When SrCdPF in #129 is calculated with r2SCAN+rVV10, the total moment μ_tot is 0.00 μB per formula unit.
When PuRh2Si2 in #139 is calculated with HSE06 hybrid DFT (remark: not the ground state; doubtful: the cells may be in different spin or electronic states, so their differences needn't come from the stated change), the net moment is 5.28 μB/formula unit.
We ran r2SCAN+U on Ni(BF4)F2 in #2 (remark: the magnetic order is undecided) and found that its magnetic moment is 1.00 μB per formula unit.
We ran r2SCAN meta-GGA on ZnBeB2O5 in P21/c and found that its net magnetic moment is 0.00 μB/formula unit.
We ran PBEsol+U on PrNiSi in #129 (remark: doubtful: the run may have ended in a false, metastable or unconverged electronic or spin state; another spin order may be lower) and found that its net magnetic moment is 2.62 μB/formula unit.
When BeAl2HfN4 in #7 is calculated with r2SCAN meta-GGA, the magnetic moment is 0.00 μB/formula unit.
When Na2Ce2NpS6 in #12 is calculated with r2SCAN+rVV10, the magnetic moment per formula unit is 5.00 μB.
We ran r2SCAN+rVV10 on Pb4MgSeS4 in #156 and found that its total magnetic moment per formula unit is 0.00 μB.